HoGa2 [P6/mmm] / r2SCAN / Ho 5d orbital occupancy per atom 2.0 / mean energy of the filled holmium 5d states measured from the Fermi level -2.15 eV / Ga 4s orbital occupancy per atom 0.9 / mean energy of the filled gallium 4s states measured from the Fermi level -7.35 eV / Ga 4p orbital occupancy per atom 2.3 / mean energy of the filled gallium 4p states measured from the Fermi level -2.96 eV
PtAuZn2 [Pmmm] / r2SCAN / zinc electric field gradient (Vzz) -2.22 ×10²¹ V/m² / Zn-site field-gradient asymmetry parameter 0.40 / magnitude of the Zn quadrupole coupling constant 6.55 MHz / max. NQR freq. (Zn) 1.91 MHz